Compound, Symmetry, Case, Method, Remark, Result
GaSb (gallium antimonide), -, complex formed by a Sb monovacancy and H at an interstitial site, r²SCAN, v_Sb–H_i(-1) can rearrange into a lower defect; v_Sb–H_i can rearrange into a lower defect; v_Sb can rearrange into a lower defect; the host may rearrange around H_i(-1), "association energy (V_Sb[0] + H_i[−1] ⇌ (V_Sb–H_i)[−1], positive if bound) 1.76 eV"
amorphous Ge13Ga8Te41.1Se37.9, -, -, r2SCAN+D3, a learned potential made the glass, formation energy per atom -0.121 eV/atom
Cr0.5Nb0.5, "Im-3m, #229", disordered solid solution, r²SCAN, -, formation energy per atom 0.19 eV/atom
InMg3Ca2, "R-3m, #166", -, r²SCAN, "metallic, and in good metals electrons carry most of the heat", Pugh ratio (K/G) 1.43; P-wave velocity VP 5.02 km s⁻¹; shear-wave speed cs 3.02 km s⁻¹; average sound velocity 3.34 km s⁻¹; TD 330 K; minimum lattice thermal conductivity 0.68 W/m-K
La2CaSe4, "I-42d, #122", -, r2SCAN+rVV10 and r2SCAN, signs depend on the cell's orientation, piezoelectric strain tensor component d14 -10.4 pC/N; piezoelectric strain tensor component d36 -12.0 pC/N
CrB-type YCo, Cmcm, -, r²SCAN, -, density 5.87 g/cm3; formation energy with respect to competing phases 17 meV/atom; cohesive energy 4.52 eV/atom; D(EF) 0.26 per eV per atom
InZr6Mg, "P4/mmm, #123", -, r²SCAN, -, shear modulus of elasticity 49.3 GPa; Young's modulus 125 GPa; Poisson ratio (ν) 0.27; density 6.37 g/cm3; bulk modulus −V(∂P/∂V) 90.4 GPa; Ranganathan–Ostoja-Starzewski anisotropy index 0.48
MoCaSr2N4, "Pmn2_1, #31", -, r²SCAN, -, energy above the hull (EAH) 67 meV/atom; cohesive energy 4.90 eV/atom; density 4.14 g/cm3
ordered K0.5Li0.5Br, "Cmcm, #63", -, r2SCAN+rVV10, -, "3p orbital population per K atom (occupied states) 6.0; potassium 3p band centre (filled states only, valence band top at zero) -11.80 eV; 4p orbital population per Br atom (occupied states) 5.8; bromine 4p band centre (filled states only, valence band top at zero) -1.01 eV"
Bi2Sn3PtCa3, "P-62m, #189", -, r2SCAN+rVV10, -, R(450 nm) 55 %; R(550 nm) 52 %; R(633 nm) 47 %; R(650 nm) 46 %
AgPt2, "P2/m, #10", -, r²SCAN, -, average DOS within approximately ±0.4 eV of the Fermi level 0.879 states/eV per atom
Bi2AuK2Rb3, "R-3m, #166", "neutral Au monovacancy, 32-atom supercell, referenced to the pure elements", PBEsol, -, energy of formation 1.31 eV